First-principles data

Q: What does r2SCAN give for orthorhombic InAl₂B₂N₅ in Imm2, orthorhombic (uniaxial strain ε = +3% along [001])?
A: The lowest optical phonon at the zone centre (negative if imaginary) is 129.4 cm⁻¹.